Computed values

When rhombohedral La (R-3m) is calculated with r²SCAN, the bulk elastic modulus is 24 GPa. Measurements on La (P63/mmc) find a bulk modulus of 26.6 GPa (298 K).

When orthorhombic CsTaWO<sub>6</sub> (Imma) is calculated with r²SCAN, the electron effective mass along the a axis is 0.92 mₑ, the electron effective mass along the c axis is 3.9 mₑ and the effective electron mass in the b direction is 5.2 mₑ.

We ran r²SCAN on rhombohedral YCuGa<sub>2</sub> (R-3m) and found that its resistivity × MFP, worst axis is 17.0 ×10⁻¹⁶ Ω m².

When the zirconium silicon selenide/ML titanium trisulfide contact is calculated with r2SCAN+rVV10, the ideal work of separation (unrelaxed) is 0.304 J m⁻², the out-of-plane spacing between the 2D layer and the electrode is 3.335 Å, the contact work function is 4.897 eV and the ΔE<sub>vac</sub> on adding the sheet is 0.180 eV.

When tetragonal MgIr<sub>4</sub>Ge<sub>6</sub> (I-42m) is calculated with r²SCAN, the Ir 5d partial density of states at the Fermi level per eV per Ir atom is 0.12, the Ge 4s partial density of states at the Fermi level per eV per Ge atom is 0.017 and the Ge 4p partial density of states at the Fermi level per eV per Ge atom is 0.11.

We ran r²SCAN on MnCuCo4Sn2 (P4/mmm, #123) (remark: doubtful: it relaxed to a cell whose proportions differ from the given one's by over 8%) and found that its magnetic moment is 0.98 μ_B/atom.

We ran r²SCAN on orthorhombic Lu<sub>2</sub>TlF<sub>7</sub> (100) (Cmmm) (10.3 Å slab) and found that its CBM depth below vacuum is 2.28 eV.

We ran PBEsol on Lu4Nb5Mo3Ga6C6 (Cm) and found that its magnetic moment is 0.00 μ_B/atom.

We ran RPA+ on r2SCAN's orbitals on Zn migration by the interstitial mechanism in BAs (zinc-blende, charge 0) (remark: In r2SCAN a form with the displaced host atom further from the guest, or the host further rearranged, lies up to 0.3 eV below the lowest compact form; this method missed its lab check) and found that its migration barrier in all three dimensions is 0.72 eV.

When cubic NbRhSb (100) (F-43m) (outermost layer a half layer of Rh, subsurface NbSb) is calculated with r²SCAN, the sphere-integrated magnetisation of the outermost niobium atoms is 0.75 μ_B.

We ran r²SCAN on tetragonal Li<sub>2</sub>ZnSiSe<sub>4</sub> (I-4) and found that its r2SCAN-calculated gap in the absence of spin-orbit effects is 3.27 eV.

When ThRhSb (F-43m) is calculated with r2SCAN+rVV10, the G-modulus is 48.3 GPa, the Young's modulus E is 128 GPa, the Poisson's coefficient ν is 0.33, the crystal density is 10.2 g cm⁻³, the bulk modulus of elasticity is 124 GPa and the elastic anisotropy index Aᵁ is 0.46.